Crystal & Space group & Method & Result \\
\hline
InP & #129 & DFT-LDA & unit cell volume (4 atoms) 84.04 Å³; volume per atom 21.01 Å³ \\
hexagonal LaBr3 & - & GGA-PBE & unit cell volume 258.5 Å³; number of atoms in the cell 8; volume per atom 32.31 Å³ \\
CaLaIr4AsP3 & #44 & r²SCAN & unit cell volume (Z = 4) 728.0 Å³; volume per atom 18.20 Å³ \\
SiSn & #156 & BEEF-vdW & unit cell volume 225.3 Å³; number of formula units Z 4 \\
SnSi2O6 & #5 & rigid-ion Morse (force field) & unit cell volume (Z = 2) 266.6 Å³ \\
Al2NP & #156 & GGA-PBEsol & unit cell volume (12 atoms) 179.4 Å³; volume per atom 14.95 Å³ \\
ordered Zn0.25Cd0.75Te & #215 & DFT-LDA & unit cell volume (8 atoms) 252.1 Å³ \\
SrCaGaNbO6 & #82 & MACE-MPA-0 (machine-learned potential) & unit cell volume 247.8 Å³; number of atoms in the cell 20 \\
HfZrGe2O8 & #119 & GGA-PBEsol & unit cell volume 278.8 Å³; number of atoms in the cell 24; volume per atom 11.62 Å³ \\
LaSF & #194 & DFT-LDA & unit cell volume 110.6 Å³; number of formula units Z 2 \\
monoclinic InSe & - & PBE+D3 & unit cell volume (8 atoms) 217.0 Å³ \\
Hf5In2B8 & #71 & r²SCAN & unit cell volume (30 atoms) 384.6 Å³; volume per atom 12.82 Å³ \\
Au2Zn2In & #127 & GGA-PBEsol & unit cell volume (Z = 2) 175.8 Å³; volume per atom 17.58 Å³ \\
Ni2Zn2Al & #139 & BEEF-vdW & unit cell volume (10 atoms) 127.9 Å³; volume per atom 12.79 Å³ \\
Ti2GeO6 & #72 & HSE & unit cell volume (Z = 4) 709.6 Å³; volume per atom 19.71 Å³ \\
WC-type OsB & - & GGA-PBE & unit cell volume (2 atoms) 20.90 Å³ \\
CaCoNiSi2 & #119 & r²SCAN & unit cell volume 148.9 Å³; number of atoms in the cell 10; volume per atom 14.89 Å³ \\
Mg2Cd4Te3Se3 & P1 & GGA-PBEsol & unit cell volume (Z = 1) 366.6 Å³ \\
CaNiGeH & #129 & MACE-MPA-0 (machine-learned potential) & unit cell volume 121.3 Å³; number of formula units Z 2; volume per atom 15.17 Å³ \\
PrCoCH & #131 & r²SCAN & unit cell volume 101.4 Å³; number of formula units Z 2 \\
Fe2Pt8Co5Ni & #121 & SevenNet-l3i5 (machine-learned potential) & unit cell volume 424.0 Å³; number of formula units Z 2 \\
half-Heusler TiPtGe & F-43m & r²SCAN & unit cell volume 210.6 Å³; number of formula units Z 4; volume per atom 17.55 Å³ \\
Sr4CaH10 & R-3m & r²SCAN & unit cell volume (hexagonal axes) 721.8 Å³; number of formula units Z 3 \\
GeSe3 & #11 & r2SCAN+rVV10 & unit cell volume 197.8 Å³; number of atoms in the cell 8 \\
Zr2PtNiGe2 & #160 & MACE-MPA-0 (machine-learned potential) & unit cell volume (hexagonal axes, 18 atoms) 333.2 Å³; volume per atom 18.51 Å³ \\
Pd2Ga2Al & P-3m1 & r2SCAN+rVV10 & unit cell volume (5 atoms) 79.29 Å³; volume per atom 15.86 Å³ \\
hcp Ru & #194 & GGA-PBEsol & unit cell volume 26.60 Å³; number of atoms in the cell 2 \\
Ba5SrO6 & #12 & SevenNet-0 (machine-learned potential) & unit cell volume (Z = 2) 511.5 Å³; volume per atom 21.31 Å³ \\
Ti2GeN & #166 & DFT-LDA & unit cell volume (hexagonal axes) 148.5 Å³; number of atoms in the cell 12; volume per atom 12.38 Å³ \\
Rh4BiSb12 & Im-3 & r²SCAN & unit cell volume 824.8 Å³; number of formula units Z 2 \\
CaFeP2O7 & #2 & r2SCAN+U & unit cell volume (Z = 2) 254.1 Å³; volume per atom 11.55 Å³ \\
tetragonal Na3PS4 & P-421c & HSE & unit cell volume (16 atoms) 346.1 Å³ \\